r2SCAN+rVV10 predicts that RbCrP2Se3S4 (C2, #5) has an electron effective mass of 6.80 electron masses.
r2SCAN+rVV10 predicts that the cesium rubidium copper antimonide Cs2Rb3CuSb2 (R-3m, #166) has an electron effective mass of 0.24 electron masses.
r2SCAN+U gives the barium iron oxide Ba2FeO4 (Pnma, #62) an electron effective mass of 11.00 electron masses.
r²SCAN predicts that the calcium niobium oxide CaNb2O6 (Pbam, #55) has an electron effective mass of 0.83 electron masses.
GGA-PBEsol gives the strontium calcium magnesium chloride Sr2CaMgCl8 (Cmmm, #65) an electron effective mass of 0.52 electron masses.
r2SCAN+rVV10 gives the cesium neptunium bromide CsNpBr6 (C2/c, #15) an electron effective mass of 3.90 electron masses.
r²SCAN gives NaAgPbCdCl6 (R3, #146) (remark: doubtful) an electron effective mass of 0.93 electron masses.
AK13 gives AlGa4NP4 (P1, #1) (-1.6% biaxial strain in the (001) plane) an electron effective mass of 0.40 electron masses.
BEEF-vdW gives the copper silver cobalt bromide CuAgCoBr4 (I-4, #82) (remark: doubtful) an electron effective mass of 4.68 electron masses.
r²SCAN gives BaSr2OsO6(O2) (P2/m) an electron effective mass of 1.30 electron masses.
r2SCAN+rVV10 gives the potassium lead neptunium sulfide K2PbNp3S8 (R3m, #160) an electron effective mass of 17.00 electron masses.
EV93 predicts that SbScF6 (R-3) has an electron effective mass of 1.22 electron masses.
r²SCAN predicts that ordered Mg0.5Zn0.5PbP2O8 (C2/m, #12) (on the lattice of MgZnSn2P4O16) has an electron effective mass of 0.61 electron masses.
r2SCAN+rVV10 predicts that K2(NH3)H2 (Cm, #8) has an electron effective mass of 1.30 electron masses.
r2SCAN+rVV10 gives C11H11NO5 (P-1, #2) an electron effective mass of 11.00 electron masses.
r2SCAN+D3(BJ) gives SrCa5P3At3 (Cm, #8) (remark: doubtful) an electron effective mass of 0.49 electron masses.
r²SCAN gives BaMg3GeN4 (Cm) an electron effective mass of 0.44 electron masses.
GGA-PBEsol gives ordered K0.5Na0.5CaIBr2 (Amm2, #38) an electron effective mass of 0.34 electron masses.
GGA-PBEsol gives KBrCl2 (R-3m, #166) an electron effective mass of 1.02 electron masses.
r2SCAN+rVV10 gives Mg3SnSe4 (I-42m) an electron effective mass of 0.58 electron masses.
r²SCAN predicts that the lithium niobium oxide Li8NbO6 (P-1, #2) has an electron effective mass of 11.00 electron masses.
HLE17 gives the vanadium cobalt iridium silicide V2CoIrSi2 (P-4m2, #115) (remark: doubtful) an electron effective mass of 0.32 electron masses.
r2SCAN+rVV10 gives GaTeF (Pnnm) an electron effective mass of 0.42 electron masses.
HSE06+D3 gives SiH3F2NOS (P-1, #2) (at 0.5 GPa) an electron effective mass of 0.80 electron masses.